Simulation summary

GaAlAsSb (Pmc21), (010) surface, 7.2 Å film by DFT (r2SCAN) -> surface ionisation energy 4.81 eV